Calculated properties

BiIn2IrLa (P4/mmm, no. 123), 193Ir Mössbauer spectrum by r²SCAN+rVV10 => Ir isomer shift relative to Ir metal 1.29 mm/s
Zn2CuBaF8 (P-1, no. 2) by r²SCAN and HSE06 => highest polar LO phonon frequency 537 cm-1
GaV (P4/mmm, no. 123) by r²SCAN => shear elastic modulus 72 GPa, Young's modulus 184 GPa
Al6NbTi (P4/mmm, no. 123) by HSE => bulk elastic modulus 125 GPa
NiAs-type ScTe (P63/mmc), +1.5% uniaxial strain along [11-20] by HSE => min. optical phonon freq. at Γ (imag. as negative) 120.6 cm-1
Nb3Ag5 (P21/m) by r²SCAN => theoretical density 9.67 g/cm³, ΔE vs. competing phases 16 meV per atom
Zn3Au5Ag (P63/mcm, no. 193) by r²SCAN => Re(ε) at 633 nm -17, imaginary part of the dielectric constant at a wavelength of 633 nm 8.4
Zn2Pt3Sc3 (P63/mcm, no. 193) by r²SCAN => unscreened Drude plasma frequency ħω_p 3.43 eV, lowest unscreened intraband plasma energy over electric-field directions 3.14 eV, ħω of the lowest plasmon 12.23 eV, quasi-static Q_LSPR (−ε_1/ε_2) at 633 nm 0.46, solar absorptance of an opaque sample 38 %, luminous transmittance of a 10 nm thick film 31 %
MgK2GeTe4 (I-42m, no. 121) by PET-OMAD-S (machine-learned potential) => G_VRH 10.80 GPa, Young's modulus (Voigt–Reuss–Hill average) 27.25 GPa, elastic stiffness constant C11 31.74 GPa, elastic stiffness constant C12 11.33 GPa, elastic stiffness constant C13 9.86 GPa, elastic stiffness constant C33 48.07 GPa
RuKCs2Cl6 (Fm-3m, no. 225), 99Ru Mössbauer spectrum by r²SCAN+rVV10 => Ru isomer shift relative to Ru metal -0.65 mm/s, quadrupolar coupling constant at the Ru nucleus 1.42 mm/s, electric field gradient (EFG) V_zz at ruthenium nuclei 18.4 ×10²¹ V/m²
BaSrBiSbO6 (F-43m) by r²SCAN => theoretical density 6.99 g/cm³
Pr3NS3 (100) surface (Pnma, no. 62), terminated by S over Pr, from the bulk band edges by r²SCAN (remark: 4f levels left out) => surface electron affinity 3.43 eV
Y2Cu2Sn (Immm) by r²SCAN => Fermi-level DOS projected onto Y 4d orbitals (per eV per Y atom) 1.05, Fermi-level DOS projected onto Cu 3d orbitals (per eV per Cu atom) 0.082, Fermi-level DOS projected onto Sn 5s orbitals (per eV per Sn atom) 0.028, Fermi-level DOS projected onto Sn 5p orbitals (per eV per Sn atom) 0.30
ZnAg2SiS4 (Pc, no. 7), holes by r²SCAN + SOC => thermoelectric power (TEP) at 600 K with doping of 1e+18 per cubic centimetre 695 μV K⁻¹, thermoelectric power (TEP) at 600 K with doping of 1e+19 per cubic centimetre 498 μV K⁻¹, thermoelectric power (TEP) at 600 K with doping of 1e+20 per cubic centimetre 310 μV K⁻¹, thermoelectric power (TEP) at 600 K with doping of 1e+21 per cubic centimetre 162 μV K⁻¹
Cu3Rh3Se8 (R-3m) by r²SCAN => cell volume per atom 19.5 Å³/atom
NbInSr2O6 (Fm-3m, no. 225) by r²SCAN => m*_DOS (electrons) 12 m_e, CB effective density of states at 300 K 1e+21 cm⁻³, gap to the next-higher conduction band 0.00 eV, hole effective mass m_p* 2.0 m_e, m*_DOS,h 5.9 m_e, effective density of states in the valence band at 300 K 3.6e+20 cm⁻³